Computed values

[PET-MAD-S 1.6 (machine-learned potential)] Rb2AuF [Cmcm]: conventional cell volume (Z = 4) = 477.9 Å³
[r²SCAN+U] Ba5Mo2Tc2O15 [P63mc]: conventional cell volume (Z = 2) = 667.2 Å³
[BLYP] lacunar spinel GaV4Se8 [F-43m]: conventional cell volume = 1156 Å³, number of atoms in the cell = 52
[DFT-PBEsol] CaCe3Se4 [Cmmm]: conventional cell volume = 402.0 Å³, number of atoms in the cell = 16
[r²SCAN+SOC] TaRh2 [Cmmm]: conventional cell volume (Z = 4) = 178.6 Å³
[LAK] rubidium titanyl phosphate [Pna21]: conventional cell volume = 899.2 Å³, number of atoms in the cell = 64
[DFT-HSE06] chromium antimony trisulfide [Pnma]: conventional cell volume (20 atoms) = 418.1 Å³
[DFT-r2SCAN] SrMgP2O7 [P21/c]: conventional cell volume = 561.0 Å³, number of atoms in the cell = 44
[r²SCAN+rVV10] InSe3 [P1]: conventional cell volume (8 atoms) = 231.2 Å³
[r²SCAN+SOC] TiPtGa [P63/mmc]: conventional cell volume (6 atoms) = 91.10 Å³, volume per atom = 15.18 Å³
[DFT-r2SCAN] calcium hexafluorosilicate [R-3]: conventional cell volume (hexagonal axes) = 323.8 Å³, number of formula units Z = 3, volume per atom = 13.49 Å³
[WC] rock-salt CsBr [Fm-3m]: conventional cell volume (Z = 4) = 375.7 Å³
[DFT-HSE06] HfPbO4 [I41md]: conventional cell volume (Z = 4) = 314.1 Å³
[PBE+D3(BJ)] LiBiI4 [C2/m]: conventional cell volume (Z = 2) = 434.3 Å³, volume per atom = 36.19 Å³
[PBE+D3(BJ)] BiSbTe3 [C2/m]: conventional cell volume = 651.2 Å³, number of formula units Z = 4
[PET-OMat-S (machine-learned potential)] barium orthosilicate [I4/mmm]: conventional cell volume = 203.8 Å³, number of atoms in the cell = 14, volume per atom = 14.56 Å³